{"compound": "CrLi4O6Re", "space_group": "C2", "method": "r2SCAN+U", "largest spin magnetic moment in an atom-centered sphere [μ_B]": 2.40}
{"compound": "Mg2NiO3", "space_group": "Immm", "method": "r2SCAN+U", "largest spin magnetic moment in an atom-centered sphere [μ_B]": 1.68}
{"compound": "potassium tetrachloroferrate(III)", "space_group": "Pnna", "method": "r2SCAN+U+rVV10", "largest spin magnetic moment in an atom-centered sphere [μ_B]": 3.91, "energy change from the most favourable altermagnetic order to the most favourable competing order [meV per magnetic atom]": -1.3}
{"compound": "Ba2Ni(PO4)2", "space_group": "P21/c", "method": "r2SCAN+U", "largest spin magnetic moment in an atom-centered sphere [μ_B]": 1.73, "energy change from the most favourable altermagnetic order to the most favourable competing order [meV per magnetic atom]": -1.1}
{"compound": "Ga3MgSc5", "space_group": "P6_3/mcm", "method": "DFT-r2SCAN", "largest spin magnetic moment in an atom-centered sphere [μ_B]": 0.35}
{"compound": "Ba2IrO6Ru", "space_group": "R-3m", "method": "DFT-r2SCAN", "largest spin magnetic moment in an atom-centered sphere [μ_B]": 1.20}
{"compound": "Al3Gd", "space_group": "R-3m", "method": "DFT-r2SCAN", "largest spin magnetic moment in an atom-centered sphere [μ_B]": 7.17}
{"compound": "Ba2CrH7", "space_group": "C2/c", "method": "DFT-r2SCAN", "largest spin magnetic moment in an atom-centered sphere [μ_B]": 2.09, "energy change from the most favourable altermagnetic order to the most favourable competing order [meV per magnetic atom]": -0.4}
{"compound": "Al3C3Cr2V4", "space_group": "C2/c", "method": "DFT-r2SCAN", "largest spin magnetic moment in an atom-centered sphere [μ_B]": 1.46, "energy change from the most favourable altermagnetic order to the most favourable competing order [meV per magnetic atom]": -120}
{"compound": "OSc3Y", "space_group": "P2_1/c", "method": "DFT-r2SCAN", "largest spin magnetic moment in an atom-centered sphere [μ_B]": 0.19, "energy change from the most favourable altermagnetic order to the most favourable competing order [meV per magnetic atom]": -8.6}
{"compound": "NbSe4Ti2", "space_group": "C2/m", "method": "DFT-r2SCAN", "largest spin magnetic moment in an atom-centered sphere [μ_B]": 1.13}
{"compound": "F11UZr2", "space_group": "Ibam", "method": "r2SCAN+U", "largest spin magnetic moment in an atom-centered sphere [μ_B]": 2.54}
{"compound": "SrIn2NpBr8", "space_group": "P2/m", "method": "r2SCAN+U", "largest spin magnetic moment in an atom-centered sphere [μ_B]": 3.03}
{"compound": "CoNPdSr2", "space_group": "P4/mmm", "method": "DFT-r2SCAN", "largest spin magnetic moment in an atom-centered sphere [μ_B]": 1.40}
{"compound": "BaMnS3Sr", "space_group": "Pnma", "method": "r2SCAN+rVV10", "largest spin magnetic moment in an atom-centered sphere [μ_B]": 4.08, "energy change from the most favourable altermagnetic order to the most favourable competing order [meV per magnetic atom]": -51}
{"compound": "β-FeMoO4", "space_group": "C2/m", "method": "r2SCAN+U", "largest spin magnetic moment in an atom-centered sphere [μ_B]": 3.46}